Computed values

Ca2BiVO6 (Cmc21)
functional: DFT-r2SCAN
frequency of the highest optical mode at q = 0 neglecting LO–TO splitting: 859 1/cm
frequency of the most intense Raman mode in the 700–1400 cm⁻¹ range: 849 1/cm
scattering efficiency S of the strongest band at Raman shifts from 700 to 1400 cm⁻¹: 214.7 10⁻⁹ per cm and steradian
total Raman scattering efficiency in the 700–1400 cm⁻¹ range (excluding LO modes): 235.7 10⁻⁹ per cm and steradian
Raman area ratio A_peak/A_total (strongest peak within 700–1400 cm⁻¹ over full spectrum): 22 %

Na5Ir2HF12 (P1)
functional: DFT-r2SCAN
frequency of the highest optical mode at q = 0 neglecting LO–TO splitting: 1377 1/cm
wavenumber of the most intense infrared absorption band: 1377 1/cm
fraction of the total IR intensity in the strongest line: 51 %
IR intensity of the strongest mode: 4487 km/mol per formula unit
ΣI_IR/V (all modes): 34.67 km/mol per Å³

Ba2Fe3O6Te (#131)
functional: DFT-r2SCAN
calculated density: 4.36 g/cm3
formation energy ΔEcp relative to the most competing phases: 0 meV atom⁻¹
cohesive energy per atom: 5.20 eV/atom

wurtzite ZnS (P63mc), -2% biaxial strain in the (11-20) plane
functional: PET-OMat-S+D3(BJ) (machine-learned potential)
total energy per atom referenced to zero strain: 6.622 meV atom⁻¹
mean biaxial stress (tension positive): -2.646 GPa